{"formula": "Sc2SbO2", "sg": "I4/mmm", "xc": "DFT-r2SCAN", "cell volume V [Å³]": 165.3, "number of atoms in the cell": 10}
{"formula": "Sb2 Te3", "sg": "P21/m", "xc": "DFT-r2SCAN", "cell volume V (10 atoms) [Å³]": 357.4}
{"formula": "Au1 Pt4", "sg": "I4/m", "xc": "MACE-MPA-0 (machine-learned potential)", "cell volume V (10 atoms) [Å³]": 160.9}
{"formula": "Ti6CuRu2Zn3", "sg": "Cmmm", "xc": "r2SCAN+rVV10", "cell volume V [Å³]": 352.3, "number of atoms in the cell": 24}
{"formula": "Ag1 Sb3", "sg": "R-3m", "xc": "DFT-HSE06", "cell volume V (hexagonal axes, 12 atoms) [Å³]": 313.0}
{"formula": "face-centered cubic K", "xc": "RPBE", "cell volume V [Å³]": 267.9, "number of atoms in the cell": 4}
{"formula": "CoNiAl2", "sg": "P21", "xc": "MACE-MPA-0 (machine-learned potential)", "cell volume V (8 atoms) [Å³]": 97.15}
{"formula": "AlB2-type ZrB2", "sg": "P6/mmm", "xc": "N12", "cell volume V [Å³]": 30.22, "number of atoms in the cell": 3, "volume per atom [Å³]": 10.07}
{"formula": "Sc5HfO2N4", "sg": "C2/m", "xc": "DFT-r2SCAN", "cell volume V (24 atoms) [Å³]": 270.2, "volume per atom [Å³]": 11.26}
{"formula": "B1 Bi1 Pd3", "sg": "Pm-3m", "xc": "DFT-r2SCAN", "cell volume V (5 atoms) [Å³]": 79.80, "volume per atom [Å³]": 15.96}
{"formula": "HfO2", "sg": "C2/m", "xc": "DFT-r2SCAN", "cell volume V [Å³]": 390.9, "number of formula units Z": 10}
{"formula": "Ca2 Ir1 Ni1 O6", "sg": "P21/c", "xc": "DFT-r2SCAN", "cell volume V (20 atoms) [Å³]": 224.6}
{"formula": "MgZr2In5", "sg": "P4/mmm", "xc": "DFT-r2SCAN", "cell volume V [Å³]": 174.9, "number of atoms in the cell": 8, "volume per atom [Å³]": 21.86}
{"formula": "Mn3FeGe2", "sg": "Ibam", "xc": "DFT-r2SCAN", "cell volume V (Z = 4) [Å³]": 349.7}
{"formula": "Mo3 Ta1", "sg": "Fm-3m", "xc": "DFT-r2SCAN", "cell volume V [Å³]": 257.8, "number of formula units Z": 4}
{"formula": "Cd1 Cu3 O4", "sg": "Pm-3n", "xc": "r2SCAN+U", "cell volume V (Z = 2) [Å³]": 171.0}
{"formula": "La4P3S", "sg": "Cmmm", "xc": "r2SCAN+rVV10", "cell volume V [Å³]": 432.6, "number of atoms in the cell": 16}
{"formula": "Y2NiIr", "sg": "Fm-3m", "xc": "DFT-r2SCAN", "cell volume V [Å³]": 313.4, "number of atoms in the cell": 16, "volume per atom [Å³]": 19.59}
{"formula": "Ag1 C2 Rb1", "sg": "P42/mmc", "xc": "DFT-r2SCAN", "cell volume V [Å³]": 215.4, "number of atoms in the cell": 8}
{"formula": "GeZr2O6", "sg": "C222", "xc": "vdW-DF-C09", "cell volume V (18 atoms) [Å³]": 396.8}
{"formula": "TaSi2", "sg": "Cmcm", "xc": "DFT-PBEsol", "cell volume V (12 atoms) [Å³]": 176.8, "volume per atom [Å³]": 14.73}
{"formula": "1T-VCl2", "xc": "SCAN", "cell volume V [Å³]": 66.33, "number of formula units Z": 1, "volume per atom [Å³]": 22.11}
{"formula": "Cu1 In2 La1 Pt1", "sg": "P4/nmm", "xc": "DFT-PBEsol", "cell volume V [Å³]": 216.8, "number of formula units Z": 2}
{"formula": "Ni3Sn4", "sg": "C2/m", "xc": "DFT-r2SCAN", "cell volume V [Å³]": 248.3, "number of formula units Z": 2}
{"formula": "Br1 Ca2 Cl3", "sg": "P21/m", "xc": "r2SCAN+rVV10", "cell volume V [Å³]": 279.7, "number of formula units Z": 2, "volume per atom [Å³]": 23.31}
{"formula": "CuS", "sg": "P42/mmc", "xc": "PBEsol+D3", "cell volume V (Z = 2) [Å³]": 68.18}
{"formula": "Ge3 La1 Mo1", "sg": "P63/mmc", "xc": "SCAN", "cell volume V (Z = 2) [Å³]": 195.4, "volume per atom [Å³]": 19.54}
{"formula": "C4 Cr5 Sr2", "sg": "C2/m", "xc": "DFT-PBE", "cell volume V (Z = 2) [Å³]": 279.4}
{"formula": "Cd1 Cl2 Cs2 F2", "sg": "I4/mmm", "xc": "r2SCAN+rVV10", "cell volume V [Å³]": 359.1, "number of atoms in the cell": 14, "volume per atom [Å³]": 25.65}
{"formula": "Ni3 Te2", "sg": "P21/m", "xc": "DFT-PBEsol", "cell volume V (Z = 2) [Å³]": 167.2}
{"formula": "WMo3SeTe7", "sg": "P3m1", "xc": "DFT (LDA)", "cell volume V [Å³]": 282.4, "number of atoms in the cell": 12}
{"formula": "La3 S4 Sc1", "sg": "Pm-3m", "xc": "r2SCAN-L", "cell volume V (8 atoms) [Å³]": 190.5, "volume per atom [Å³]": 23.81}